First-principles data

tetragonal AlInAs2 (100) [zincblende (110)] on a cubic copper(I) bromide (110) substrate / r²SCAN+rVV10 (remark: not checked against measurements) / valence offset (film less substrate) 0.02 eV / conduction offset (film less substrate) 0.28 eV
tetragonal silver gallium selenide (101) on a chalcopyrite magnesium germanium arsenide (101) substrate, coincidence cell 2 / r²SCAN+rVV10 with dielectric-dependent hybrid r²SCAN band edges (remark: this method missed its lab check) / valence offset (film less substrate) -0.30 eV / conduction offset (film less substrate) -0.38 eV
antiperovskite Sr3BiN (110) on an orthorhombic barium magnesium fluoride (010) substrate / r²SCAN+rVV10 with HSE06 band edges / valence offset (film less substrate) 7.33 eV / conduction offset (film less substrate) -1.41 eV
I-42d ZnSnP2(101) on I-42d MgSiAs2(101), fit 2 / r²SCAN+rVV10 with dielectric-dependent hybrid r²SCAN band edges (remark: not checked against measurements) / valence offset (film less substrate) 0.27 eV / conduction offset (film less substrate) 0.08 eV
β-Lu2Si2O7 (110) on a trigonal lanthanum oxide (0001) substrate / r²SCAN+rVV10 with HSE06 band edges / valence offset (film less substrate) -1.17 eV / conduction offset (film less substrate) 0.282 eV
I-42d CdSnAs2(100) on F-43m ZnTe(100), fit 2 / r²SCAN+rVV10 (remark: not checked against measurements) / valence offset (film less substrate) 0.36 eV / conduction offset (film less substrate) -1.22 eV
chalcopyrite silver aluminum telluride (110) on a zircon-type zirconium silicate (110) substrate / r²SCAN+rVV10 with HSE06 band edges / valence offset (film less substrate) 4.04 eV / conduction offset (film less substrate) -0.48 eV
orthorhombic Sr3Sn2O7 (100) on a cubic indium phosphide (110) substrate, coincidence cell 2 / r²SCAN+rVV10 with HSE06 band edges / valence offset (film less substrate) -1.63 eV / conduction offset (film less substrate) 1.12 eV
zinc-blende zinc telluride (110) on an orthorhombic barium cerate (001) substrate / r²SCAN+rVV10 with HSE06 band edges / valence offset (film less substrate) 2.25 eV / conduction offset (film less substrate) 0.385 eV
hexagonal gallium nitride (10-10) on a monoclinic HgCdO2 (100) substrate / r²SCAN+rVV10 with HSE06 band edges / valence offset (film less substrate) 0.314 eV / conduction offset (film less substrate) 1.66 eV
P-4m2 InGaSb2(100) [zincblende (110)] on P2/c MgWO4(010) / r²SCAN+rVV10 with HSE06 band edges / valence offset (film less substrate) 3.19 eV
P63/mmc WSe2(0001) on C2/c Ta2O5(100) / r²SCAN+rVV10 with HSE06 band edges / valence offset (film less substrate) 3.75 eV / conduction offset (film less substrate) 0.480 eV
cubic bismuth stannate (110) on a tetragonal Si3Ge (112) [diamond structure (110)] substrate / r²SCAN+rVV10 with HSE06 band edges / valence offset (film less substrate) -2.43 eV / conduction offset (film less substrate) 0.254 eV
pyrochlore lanthanum zirconate (110) on a tetragonal barium triselenide (100) substrate / r²SCAN+rVV10 with HSE06 band edges / valence offset (film less substrate) -1.63 eV / conduction offset (film less substrate) 2.06 eV
P63mc AlN(11-20) on P2/c Lu2WO6(101), fit 2 / r²SCAN+rVV10 with HSE06 band edges / valence offset (film less substrate) 1.11 eV / conduction offset (film less substrate) 2.02 eV
cubic YAG (110) on an orthorhombic barium metaplumbate (001) substrate / r²SCAN+rVV10 with HSE06 band edges / valence offset (film less substrate) -0.599 eV / conduction offset (film less substrate) 5.13 eV
Pmn21 Ag3PS4(010) on F-43m BeSe(111)A / r²SCAN+rVV10 with HSE06 band edges / valence offset (film less substrate) -0.153 eV / conduction offset (film less substrate) -1.19 eV
silica (100) [P41212] on a tetragonal barium titanate (110) substrate / r²SCAN+rVV10 with HSE06 band edges / valence offset (film less substrate) -1.44 eV / conduction offset (film less substrate) 2.83 eV
rhombohedral calcium cyanamide (01-12) on a titanium dioxide (110) [P42/mnm] substrate / r²SCAN+rVV10 with HSE06 band edges / valence offset (film less substrate) 1.77 eV / conduction offset (film less substrate) 3.25 eV
palmierite-type Ba3P2O8 (0001) on a rhombohedral gallium oxide (01-12) substrate / r²SCAN+rVV10 with HSE06 band edges / valence offset (film less substrate) 0.52 eV / conduction offset (film less substrate) 2.94 eV
hafnium oxide (001) [Pbca] on a rhombohedral alumina (01-12) substrate / r²SCAN+rVV10 with HSE06 band edges / valence offset (film less substrate) 0.210 eV / conduction offset (film less substrate) -1.98 eV
rhombohedral zinc hexafluorostannate (11-20) on a tetragonal barium titanate (100) substrate / r²SCAN+rVV10 with HSE06 band edges / valence offset (film less substrate) -3.45 eV / conduction offset (film less substrate) -0.409 eV
rhombohedral BiAlO3 (11-20) on a tetragonal magnesium fluoride (100) substrate / r²SCAN+rVV10 with HSE06 band edges / valence offset (film less substrate) 3.38 eV
orthorhombic Sr3P4 (010) on a tetragonal Ba2ZrO4 (001) substrate, coincidence cell 2 / r²SCAN+rVV10 with HSE06 band edges / valence offset (film less substrate) 1.82 eV / conduction offset (film less substrate) -1.29 eV